Calculated properties

Crystal & Symmetry & Functional & Result \\
\hline
CaLa2CoO6 & R-3 & GAM & unit cell volume (hexagonal axes, 30 atoms) 404.4 Å³ \\
AgCuAl2 & P4/mmm & MACE-MPA-0 (machine-learned potential) & cell volume 60.16 Å³; number of atoms in the cell 4 \\
CsRb3Br8 & Cm & GGA-PBEsol & unit cell volume 984.5 Å³; number of formula units Z 2 \\
garnet-type Ca3Zn3Te2O12 & - & r²SCAN & unit cell volume 1989 Å³; number of atoms in the cell 160 \\
KScS2 & C2 & GGA-PBEsol & unit cell volume 550.0 Å³; number of formula units Z 4 \\
HfV2C2 & R-3m & MACE-MPA-0 (machine-learned potential) & conventional cell volume (hexagonal axes, 15 atoms) 173.9 Å³ \\
HfZrAg & I4mm & N12 & unit cell volume 122.9 Å³; number of atoms in the cell 6 \\
Mn2Ni2N & P4/mmm & r²SCAN & unit cell volume 55.45 Å³; number of atoms in the cell 5; volume per atom 11.09 Å³ \\
cubic Pt3Al & - & GGA-PBEsol & cell volume V (4 atoms) 58.26 Å³ \\
Cu3VSSe3 & R3m & GGA-PBEsol & unit-cell volume (hexagonal axes, Z = 3) 488.4 Å³ \\
Ti4In3B2 & Pm & r²SCAN & unit-cell volume (Z = 6) 854.3 Å³; volume per atom 15.82 Å³ \\
Sr2Pd & I4/mcm & PET-OMAD-S (machine-learned potential) & volume of the unit cell 380.4 Å³; number of atoms in the cell 12 \\